Calculated properties

Calculations on Na2MnFeF7 in Imma with r²SCAN+U yield a convex hull distance ΔE$_{hull}$ of 24 meV/atom and a density ρ of 3.29 g/cm^3.